Simulation summary

Task: estimate the r2SCAN result for Ba5Hg [C2/m].
Answer: unit cell volume (12 atoms) 659.8 Å³ and volume per atom 54.99 Å³

Q: What does r2SCAN give for Mn8Ge2B3 [Pmmn]?
A: The unit cell volume (Z = 2) is 300.0 Å³.

Task: estimate the WC result for AgCuO2 [Pmmm, no. 47].
Answer: volume of the conventional unit cell (Z = 1) 50.44 Å³ and volume per atom 12.61 Å³

Task: estimate the r²SCAN+rVV10 result for ScZr2N3 [Immm, no. 71].
Answer: cell volume 140.9 Å³ and number of atoms in the cell 12

Task: estimate the PET-OMat-S (machine-learned potential) result for Ti5V7 [P-3m1].
Answer: cell volume 182.6 Å³, number of atoms in the cell 12 and volume per atom 15.22 Å³

Q: What does r²SCAN+rVV10 give for Sn4Sb3Te [Cmmm, no. 65]?
A: The unit cell volume (Z = 2) is 464.6 Å³.

Q: What does r2SCAN give for MgCo3In2 [P4/mmm, no. 123]?
A: The volume of the unit cell (6 atoms) is 91.44 Å³.

Q: What does r2SCAN give for Ba5Ta6O18 [Pmmm]?
A: The unit cell volume (29 atoms) is 401.9 Å³ and the volume per atom is 13.86 Å³.

Q: What does MACE-MPA-0 (machine-learned potential) give for Fe5Hg [Cmmm, no. 65]?
A: The unit-cell volume (Z = 2) is 160.6 Å³.

Q: What does rigid-ion Morse (force field) give for tetragonal BaTiO3 [P4mm] (remark: doubtful)?
A: The unit cell volume is 64.12 Å³, the number of atoms in the cell is 5 and the volume per atom is 12.82 Å³.

Q: What does PBEsol give for MnCoB4 [Pmm2]?
A: The cell volume is 45.60 Å³ and the number of atoms in the cell is 6.

Task: estimate the LDA result for Zr2MoS6 [C2/m] (remark: doubtful).
Answer: volume of the conventional unit cell (Z = 2) 340.9 Å³

Task: estimate the r2SCAN result for PaS [Fm-3m, no. 225].
Answer: cell volume V (8 atoms) 168.1 Å³

Task: estimate the MACE-MPA-0 (machine-learned potential) result for WMo2Si6 [Immm].
Answer: unit cell volume 243.9 Å³ and number of formula units Z 2

Q: What does HSE06 give for Zr2TiCu3 [P4/mmm, no. 123]?
A: The unit cell volume is 99.69 Å³, the number of formula units Z is 1 and the volume per atom is 16.62 Å³.

Task: estimate the vdW-DF2 result for gadolinium calcium oxyborate (Ca4GdO(BO3)3) [Cm, no. 8].
Answer: cell volume V 474.8 Å³ and number of atoms in the cell 36